Within GFN1-xTB (tight binding), In2PAs (space group Pmn21) is found to have a unit-cell volume (8 atoms) of 217.9 Å³. YbCu2O2 (space group I4_1/amd) was studied in DFT-r2SCAN, where its unit-cell volume equals 259.2 Å³ and its number of formula units Z equals 4. TmCrGe (space group Cmcm) was studied in DFT-r2SCAN, where its unit-cell volume (Z = 4) equals 232.4 Å³. Within PET-MAD-S 1.6 (machine-learned potential), Th4N4BrF3 (space group I4mm) is found to have a unit-cell volume (Z = 2) of 425.7 Å³. Within DFT-HSE06, Nb2TiMo (space group C2/m) is found to have a unit-cell volume of 134.5 Å³ and a number of formula units Z of 2. Within r2SCAN+rVV10, K3SbO3 (space group R3m) is found to have a unit-cell volume (hexagonal axes) of 420.8 Å³, a number of formula units Z of 3 and a volume per atom of 20.04 Å³. LaLu2TiO6 (space group P3m1) was studied in MACE-MPA-0 (machine-learned potential), where its unit-cell volume (10 atoms) equals 129.6 Å³. Ca(BrO3)2 (space group P-3) was studied in r2SCAN+rVV10, where its unit-cell volume (9 atoms) equals 139.3 Å³.